First-principles data

crystal, symmetry, case, theory, remark, result
YPd6Si4, P-6m2, -, r2SCAN meta-GGA, -, "lightness (L*) 73; CIELAB a* (+ red, − green) 1; CIE b* -4; C*_ab 4"
Y2Ga2Ge2N, I4/mmm, on the lattice of Y2Sc2Ge2N, optB88-vdW, -, density of states N(E) averaged over approximately E_F ± 0.2 eV 0.342 states/eV per atom
W3MoSe6S2, P3m1, -, r2SCAN + SOC, "The undoped crystal's own electrons and holes change the coefficient by 10 μV/K or more up to 10¹⁸ per cm³ at 600 K and up to 10¹⁹ at 900 K, and the second set's often at heavier doping and lower temperature too. Those values, of which some even have their sign reversed, hang on the gap, and on giving electrons and holes the same relaxation time. r2SCAN usually makes a gap too narrow. HSE06 gives these bands a gap of 0.78 eV", "σ_a/τ (undoped, 300 K) 6.7e-05 ×10¹⁸ per Ω m s; σ_a/τ (undoped, 600 K) 0.038 ×10¹⁸ per Ω m s; σ_a/τ (undoped, 900 K) 0.37 ×10¹⁸ per Ω m s"
BaRuF5, P212121, "gap: HSE06, wavelength: 589, thickness: 500", r2SCAN with independent particles and HSE06's gap, -, spread in the absorption edge across light polarizations 0.00 eV; absorption coefficient at 589 nm 0.00 per μm; maximum theoretical power conversion efficiency (PCE) of a solar absorber layer 500 nm thick 5.8 %; high-frequency dielectric constant ε_∞ in the independent-particle approximation 2.93